Simulation summary

compound  space group  case  method  remark  result  lab value
CsSeF₇  #146  -  DFT-r2SCAN  -  magnetic moment per atom 0.0 Bohr magnetons per atom  -
bcc Nb  -  -  DFT-r2SCAN  -  electron-phonon resistivity at 300 K 19 μΩ cm  resistivity = 12.5 μΩ cm (273.15 K, high purity)
Hf₄ZrS₁₀  -  atomically thin sheet, +3% in-plane uniaxial strain perpendicular to the shortest lattice vector  HSE06@PBE  -  calculated band gap 2.1 eV  -
Rb2W2O7  P21/c  -  an independent-particle absorption spectrum (r2SCAN, shifted to HSE06's gap)  -  birefringence Δn at 589 nm 0.087; index of refraction n for 589 nm light 2.04; calculated optical absorption edge minus bandgap 0.63 eV  -
CuZnGaTe₃  #20  -  DFT-HSE06  -  magnetic moment per atom 0.0 Bohr magnetons per atom  -
WTaNb₂C₄  #123  -  DFT-r2SCAN  -  compression modulus 336 GPa  -
10^18.3 cm⁻³ Ga-doped germanium grown at a temperature of 575 °C  -  -  Ours   (r2SCAN)  in holes, at the solubility limit  log10 of the maximum achievable doping in cm⁻³ 20.73  -
NiV₂N₂  #139  -  DFT-r2SCAN  -  modulus of rigidity 123 GPa; modulus of elasticity 312 GPa  -
Sc2InGaO6  P-3m1  +2% biaxial strain in the (0001) plane  DFT-PBEsol  -  static relative permittivity 41  -
CuAlTe₂  #166  -  SevenNet-l3i5 (machine-learned potential)  -  minimum optical phonon frequency ω_min at the Γ point (imaginary modes negative) 46.60 cm-1  -
CsCl-type CoSi  #221  (110) face, 11.7 Å slab  DFT (LDA)  -  magnetic moment per atom 0.1 Bohr magnetons per atom  -
CaScSiH  #156  lattice fixed to that of CaAlSiH  DFT-PBEsol  doubtful: the gap is so narrow that the bands may be crossed or inverted  calculated minimum direct band gap 0.779 eV  -